Simulation summary

When K<sub>4</sub>I<sub>3</sub>Cl in Pm-3m is calculated with DFT-PBE, the magnetic moment per formula unit is 0.00 μB.
When BaNi<sub>2</sub>B<sub>2</sub>O<sub>7</sub> in Cmcm is calculated with DFT-r2SCAN, the net magnetic moment is 0.00 μB/formula unit.
We ran DFT-PBEsol on Co<sub>7</sub>Au in Fm-3m (remark: another spin order may be lower) and found that its total magnetic moment per formula unit is 11.41 μB.
We ran r2SCAN+rVV10 on cesium lead tribromide in P-1 and found that its total spin moment is 0.00 μB per formula unit.
When AgCuRu<sub>2</sub>O<sub>6</sub> in Immm is calculated with DFT-r2SCAN, the total magnetic moment is 3.0 μB per formula unit.
When U<sub>2</sub>N<sub>2</sub>Te in I4/mmm is calculated with DFT-r2SCAN, the magnetic moment per formula unit is 4.0 μB.
We ran DFT-PBEsol on uranium oxysulphide in P4/nmm (remark: other calculations of this phase find no net moment) and found that its total magnetic moment is 1.91 μB/formula unit.
When Co<sub>7</sub>Pt<sub>3</sub> in C2/m is calculated with DFT-r2SCAN, the total magnetic moment per formula unit is 15.02 μB.
When Ag<sub>2</sub>BiO<sub>4</sub> in I4<sub>1</sub>/a is calculated with DFT-HSE06, the magnetic moment is 1.00 μB per formula unit.
We ran DFT-r2SCAN on LiCaSbO<sub>4</sub> in P2/m and found that its magnetic moment is 0.00 μB per formula unit.
We ran DFT-r2SCAN on tetragonal BaGd<sub>2</sub>Mn<sub>2</sub>O<sub>7</sub> in P4<sub>2</sub>/mnm (remark: the magnetic order is undecided) and found that its magnetic moment is 0.00 μB per formula unit.
We ran r2SCAN+U on MgZn<sub>2</sub>V<sub>3</sub>O<sub>8</sub> in C2/m and found that its net moment is 0.00 μB/formula unit.
When RbKC2 in Pnma is calculated with DFT-r2SCAN, the total magnetic moment per formula unit is 0.00 μ_B.
We ran DFT-HSE06 on tetragonal URh2Ge2 in #129 (remark: not the ground state) and found that its magnetic moment per formula unit is 2.46 μB.
When Tl<sub>2</sub>Hg<sub>3</sub>S<sub>4</sub> in C2/c is calculated with r2SCAN+rVV10, the magnetic moment per formula unit is 0.00 μB.
We ran DFT-r2SCAN on BaIr<sub>5</sub>B<sub>3</sub> in Cm and found that its net moment is 0.00 μB/formula unit.
We ran r2SCAN+U on Cu<sub>2</sub>Th<sub>2</sub>O<sub>7</sub> in Fd-3m and found that its magnetic moment is 0.00 μB per formula unit.
We ran DFT-PBEsol on monoclinic terbium orthoniobate (remark: other calculations of this phase find no net moment) and found that its total magnetic moment per formula unit is 6.0 μB.
We ran r2SCAN+rVV10 on HoAgBi<sub>2</sub> in P4/nmm (remark: 4f moments left out) and found that its magnetic moment per formula unit is 0.00 μB.
We ran DFT-r2SCAN on Tl<sub>2</sub>CdGeTe<sub>4</sub> in I-42m and found that its total magnetic moment is 0.00 μB/formula unit.
When USSe in Pnma is calculated with PBEsol+SOC, the magnetic moment is 1.56 μB per formula unit.
When Sr<sub>3</sub>MnPtO<sub>6</sub> in R-3c is calculated with DFT-r2SCAN, the total spin moment per formula unit is 0.00 μB.
We ran DFT-r2SCAN on IrCo<sub>4</sub>Ag<sub>3</sub> in P3m1 (remark: another spin order may be lower) and found that its net moment per formula unit is 8.04 μB.
When NaBr2 in I4/mmm is calculated with r2SCAN+rVV10, the magnetic moment is 0.00 μB per formula unit.